Simulation summary

Crystal, Space group, Theory, Result
triclinic C10H11N3O4, #2, r²SCAN+rVV10, distance between the nearest hydrogen and nitrogen atoms 1.02 Å; distance between the nearest hydrogen and oxygen atoms 1.03 Å; distance between the nearest carbon and hydrogen atoms 1.08 Å; distance between the nearest carbon and oxygen atoms 1.22 Å; distance between the nearest carbon and nitrogen atoms 1.34 Å; shortest C–C distance 1.39 Å
cubic NaCl(110)/monoclinic Sb2AsS2(20-1) junction, -, r²SCAN+rVV10 with HSE06 band edges, band offset VBM(film) − VBM(substrate) -3.17 eV; band offset CBM(film) − CBM(substrate) 2.90 eV